First-principles data

In4As3S (I-42m) / r2SCAN+rVV10 / Fermi-level DOS projected onto In 5s orbitals (per eV per In atom): 0.16 / Fermi-level DOS projected onto In 5p orbitals (per eV per In atom): 0.13 / Fermi-level DOS projected onto As 4s orbitals (per eV per As atom): 0.064 / Fermi-level DOS projected onto As 4p orbitals (per eV per As atom): 0.12 / Fermi-level DOS projected onto S 3p orbitals (per eV per S atom): 0.12
Sc3AuN (Pm-3m), 197Au Mössbauer parameters / r²SCAN / Au quadrupole splitting: 0.00 mm/s
Ga2NSb (Pmc21), P = 2 GPa / MACE-MPA-0 (machine-learned potential) (remark: doubtful: it relaxed to a cell whose proportions differ from the given one's by over 8%) / lowest zone-centre optic mode frequency (negative when imaginary): 44.09 cm^-1
SrAl2Se2S2 (Cccm) / r2SCAN and r2SCAN+rVV10 / highest LO frequency of the IR-active modes: 487 cm^-1
CuAl4Si (R-3m) / r²SCAN / average volume per atom: 16.8 Å^3/atom
K2CdMnBr6 (P21/c) / r2SCAN+U+rVV10 / mean net atomic charge of K from Bader analysis: 0.85 e / mean net atomic charge of Cd from Bader analysis: 1.10 e / mean net atomic charge of Mn from Bader analysis: 1.37 e / mean net atomic charge of Br from Bader analysis: -0.69 e
Ba6PdAgAu2 (R3) / r²SCAN / theoretical band gap Eg: 0.00 eV
Ag6AuSb (P4/mmm) / r²SCAN / ε2^inter(3 eV): 7.4 / ε2^inter(5 eV): 3.9
MgSc3Hf2N6 (C2/m) / r²SCAN / second-order elastic constant C44: 162 GPa / second-order elastic constant C55: 175 GPa / second-order elastic constant C66: 182 GPa / second-order elastic constant C15: -7.3 GPa / second-order elastic constant C25: 3.3 GPa / second-order elastic constant C35: 3.6 GPa
CaYAuZn (P4mm) / r²SCAN / plasma frequency ωp: 4.22 eV / root-mean-square Fermi velocity: 5.29 ×10⁵ m/s / electrical resistivity times electron MFP: 15.4 ×10⁻¹⁶ Ω m² / lowest free-carrier plasma energy: 3.56 eV / ωp,max: 4.51 eV / ρ0λ along the best axis: 13.9 ×10⁻¹⁶ Ω m²
CaPt3O6 (C2/m), (10-1) surface / r²SCAN / surface formation energy: 0.28 J/m2
Ba3Ir2O7 (I4/mmm) / r²SCAN (remark: metallic, and in good metals electrons carry most of the heat) / bulk-to-shear modulus ratio: 2.29 / longitudinal wave velocity: 5.05 km/s / transverse elastic wave velocity vt: 2.66 km/s / average sound velocity: 2.97 km/s / Debye temperature TD: 363 K / glass limit of κ_lat: 0.97 W/m·K
LaInSe3 (P21/m) / r²SCAN / hole effective mass (harmonic mean over directions): 0.768 m_0 / Voigt–Reuss–Hill shear modulus: 11.46 GPa / Hill-averaged Young's modulus: 31.32 GPa / ν_VRH: 0.367 / polycrystalline longitudinal elastic wave velocity vl: 3.160 km/s
amorphous Si50K30B20 oxide / r2SCAN+rVV10 (remark: a learned potential made the glass; the cells have voids) / P-wave velocity VP: 4.09 km/s / vT: 2.31 km/s
hexagonal lithium cadmium borate, p-type conduction / r2SCAN+SOC / thermopower at 900 K for a doping level of 1e+18 cm⁻³: 722 uV/K / thermopower at 900 K for a doping level of 1e+19 cm⁻³: 524 uV/K / thermopower at 900 K for a doping level of 1e+20 cm⁻³: 327 uV/K / thermopower at 900 K for a doping level of 1e+21 cm⁻³: 140 uV/K
GaP0.375Sb0.625/InP on InP(001) / HSE06+SOC / band offset CBM(second layer) − CBM(first layer): -0.406 eV / band offset VBM(first layer) − VBM(second layer): 0.811 eV / theoretical band gap of the first layer: 0.979 eV / theoretical band gap of the second layer: 1.38 eV
LaRuAl3 (P63/mmc) / r²SCAN / Fermi-level DOS projected onto La 5d orbitals (per eV per La atom): 0.37 / Fermi-level DOS projected onto La 4f orbitals (per eV per La atom): 0.049 / Fermi-level DOS projected onto Ru 4d orbitals (per eV per Ru atom): 0.29 / Fermi-level DOS projected onto Al 3p orbitals (per eV per Al atom): 0.091
CuPtF6 (P-1) / r²SCAN (remark: without LO-TO splitting) / highest Γ-point phonon frequency: 590 cm^-1
K2(BF4)F2 (Cm) / r²SCAN / average QTAIM atomic volume of K: 19.0 Å^3 / average QTAIM atomic volume of B: 1.0 Å^3 / average QTAIM atomic volume of F: 15.4 Å^3
Fe7Si4O16 (P21/c) / r²SCAN / average volume per atom: 10.9 Å^3/atom
BiCuSnTe3 (P21/m) / r2SCAN+rVV10 / principal component of the electric field gradient at the bismuth site: -9.33 ×10²¹ V/m² / Bi-site field-gradient asymmetry parameter: 0.37 / absolute value of eQV_zz/h at the bismuth nucleus: 95.2 MHz / maximum bismuth nuclear quadrupole resonance (NQR) frequency: 15.7 MHz / principal component of the electric field gradient at the copper site: 6.19 ×10²¹ V/m² / Cu-site field-gradient asymmetry parameter: 0.32
A15 Mo3Sn, La(Mo) center, 8.33% La doping / PBEsol / N(E) within ~0.4 eV of EF: 0.603 states/eV per atom
AgSbTeO6 (P-31c) / r²SCAN / high-frequency relative permittivity: 4.05 / ionic contribution to the dielectric constant: 4.79 / real part of the refractive index: 2.01 / n_max − n_min: 0.179 / electronic zero-frequency reflectivity R(0): 0.113 / electronic polarizability αe: 14.9 Å³ per formula unit
TiS/InGaP2 (001) / r2SCAN with HSE06 band edges (remark: this method failed its lab check) / barrier height ΦBn: 0.83 eV / barrier height ΦBp: 0.90 eV
Sr5Cr3O12Cl (P63) / r2SCAN+U / magnetic moment per atom: 0.14 μB per atom
MgNb2O6 (010) (Pbcn) covered by AlF3 (11-20) (R-3c), lattice match 2 / r2SCAN+rVV10 with HSE06 band edges / band offset VBM(film) − VBM(substrate): -2.54 eV / band offset CBM(film) − CBM(substrate): 3.03 eV
La3ScO6 (R-3) / r²SCAN / formation energy per atom: -3.71 eV atom⁻¹
Zr2Ru5B2P (P4/mbm), 99Ru Mössbauer parameters / r²SCAN / ⟨δ⟩ relative to Ru metal: -0.28 mm/s
Sr2DyNbO6 (P21/c), at 300 K / r²SCAN / lattice thermal conductivity along the a axis: 2.7 W/m·K / κ_lat (b axis): 2.7 W/m·K / lattice thermal conductivity along [001]: 2.7 W/m·K
ML GaTe/Hf (0001) / r2SCAN+rVV10 (remark: the sheet didn't stay whole) / ideal work of separation (unrelaxed): 1.596 J/m2 / interface distance d: 2.562 Å / contact work function: 4.544 eV / vacuum level shift on adding the 2D layer: -0.263 eV
Au5Cd4 (I4/mmm) / r²SCAN / formation energy per atom: -0.14 eV atom⁻¹
Nb2CAs MAX phase (P63/mmc) / r²SCAN / hyperbolic spectral bandwidth Δ(ħω): 0.00 eV / average imaginary part of the interband relative permittivity (800–2500 nm): 31